TlC4O2F2 (P-1)
functional: r2SCAN
conventional cell volume (18 atoms): 239.9 Å³

La3CoSb (Pm-3m)
functional: optB88-vdW
conventional cell volume: 147.0 Å³
number of formula units Z: 1

C6H3ClN2O4 (P212121)
functional: r2SCAN+rVV10
conventional cell volume: 739.2 Å³
number of atoms in the cell: 64

Ta3W2Ni (P4/mmm)
functional: SOGGA
conventional cell volume (Z = 1): 94.27 Å³
volume per atom: 15.71 Å³

B2 MgAu
functional: PBE
conventional cell volume: 36.02 Å³
number of formula units Z: 1

In2VO5 (Pna21)
functional: r2SCAN+U
conventional cell volume: 374.7 Å³
number of atoms in the cell: 32
volume per atom: 11.71 Å³

Ti2VB4 (Imm2)
functional: r2SCAN
conventional cell volume: 128.9 Å³
number of formula units Z: 2

Pb2TeSe (R-3m)
functional: r2SCAN+rVV10
conventional cell volume (hexagonal axes): 377.4 Å³
number of formula units Z: 3

Ca3MgTe4 (Cmmm)
functional: r2SCAN
conventional cell volume (16 atoms): 495.4 Å³
volume per atom: 30.96 Å³

HfRh6Ga (P4/mmm)
functional: r2SCAN
conventional cell volume (8 atoms): 115.5 Å³

RuCoGa2 (Fm-3m)
functional: r2SCAN+rVV10
conventional cell volume (Z = 4): 199.3 Å³
volume per atom: 12.46 Å³

Ni5Ti3O12 (R3)
functional: r2SCAN+U
conventional cell volume (hexagonal axes, Z = 3): 592.8 Å³

NaCaAs (F-43m)
functional: r2SCAN+rVV10
conventional cell volume: 327.4 Å³
number of atoms in the cell: 12

ScCu4Ag (F-43m)
functional: r2SCAN
conventional cell volume (24 atoms): 332.6 Å³
volume per atom: 13.86 Å³

Ca2Sc2AlSe6 (C2/m)
functional: r2SCAN
conventional cell volume (22 atoms): 531.3 Å³

Eu4PdPt3 (Pmm2)
functional: r2SCAN
conventional cell volume: 194.9 Å³
number of atoms in the cell: 8

Y2SnTe4 (C2/m)
functional: PBEsol
conventional cell volume (14 atoms): 478.9 Å³
volume per atom: 34.21 Å³

La2NiZnC (P4/mmm)
functional: PBEsol
conventional cell volume: 101.8 Å³
number of atoms in the cell: 5

CuSiB6 (Cmce)
functional: r2SCAN
conventional cell volume: 570.2 Å³
number of atoms in the cell: 64

Pb3Ge5 (P3m1)
functional: PET-OMat-S (machine-learned potential)
conventional cell volume (8 atoms): 247.5 Å³

PbZrO2Se (P4/mmm)
functional: PBEsol
conventional cell volume: 93.04 Å³
number of formula units Z: 1

CuPdS2 (P21/c)
functional: r2SCAN
conventional cell volume (16 atoms): 265.0 Å³

beta-potassium hexafluoroaluminate
functional: LAK
conventional cell volume: 1479 Å³
number of formula units Z: 10

ErScC4 (Pmmm)
functional: PBEsol
conventional cell volume: 58.08 Å³
number of formula units Z: 1
volume per atom: 9.680 Å³

CeNi4In (F-43m)
functional: r2SCAN
conventional cell volume: 348.5 Å³
number of formula units Z: 4

Li(H2Se)(SeH) (C2/m)
functional: r2SCAN+rVV10
conventional cell volume: 461.5 Å³
number of atoms in the cell: 24

ordered InAs0.4Sb0.6 (R3m)
functional: PET-OMat-S (machine-learned potential)
conventional cell volume (hexagonal axes, 30 atoms): 1012 Å³

Sr2Au3Ge (R-3m)
functional: HSEsol
conventional cell volume (hexagonal axes, Z = 3): 396.7 Å³

B6As5Sb (Pm)
functional: PBEsol
conventional cell volume: 171.4 Å³
number of formula units Z: 1

Ba2MgS2BrCl (I4mm)
functional: MS1
conventional cell volume: 407.2 Å³
number of formula units Z: 2
volume per atom: 29.09 Å³

MgTeO4 (P2/c)
functional: HSE06
conventional cell volume: 131.9 Å³
number of formula units Z: 2

Ni5Pd3Ag2 (C2)
functional: EAM (force field)
conventional cell volume (Z = 2): 274.5 Å³